Calculated properties

compound	space group	theory	result
MnAu2	I4/mmm	DFT-PBEsol	volume of the unit cell 95.96 Å³; number of formula units Z 2
Al6P2AsSb3	P3m1, No. 156	DFT-PBEsol	volume of the unit cell 301.1 Å³; number of formula units Z 1
Tl2S	Fd-3m, No. 227	r2SCAN+rVV10	volume of the unit cell 1443 Å³; number of atoms in the cell 48; volume per atom 30.06 Å³
Cs2LiInI6	P4/mmm, No. 123	DFT-PBE	volume of the unit cell (Z = 1) 426.7 Å³
BaSr2Ca3	P4/mmm, No. 123	DFT-HSE06	volume of the unit cell (Z = 1) 313.4 Å³
C14H8Cl2N4O2	C2/m, No. 12	r2SCAN+rVV10	volume of the unit cell 1351 Å³; number of atoms in the cell 120
CsCl-type LuRh	-	DFT-r2SCAN	volume of the unit cell (Z = 1) 37.02 Å³; volume per atom 18.51 Å³
Ba2LaTe3	P-3m1	r2SCAN+rVV10	volume of the unit cell 235.9 Å³; number of formula units Z 1
MgZrTc4	F-43m	DFT-r2SCAN	volume of the unit cell 397.2 Å³; number of atoms in the cell 24
Nb4N	Pm-3m	AM05	volume of the unit cell 76.89 Å³; number of formula units Z 1
Cd3ZnS2Te2	R3m, No. 160	DFT-r2SCAN	volume of the unit cell (hexagonal axes) 683.0 Å³; number of formula units Z 3
Na8(O2)(PO4)2	C2/m	DFT-r2SCAN	volume of the unit cell (Z = 2) 512.8 Å³
Th8In	I4/mmm	DFT-r2SCAN	volume of the unit cell (Z = 2) 572.0 Å³; volume per atom 31.78 Å³
La5Ge6	Cmmm, No. 65	DFT-r2SCAN	volume of the unit cell 575.7 Å³; number of atoms in the cell 22
1T-NbSe2	P-3m1, No. 164	rev-vdW-DF2	volume of the unit cell 65.85 Å³; number of formula units Z 1
BaMn3O6	C2/m	r2SCAN+U	volume of the unit cell (40 atoms) 469.2 Å³; volume per atom 11.73 Å³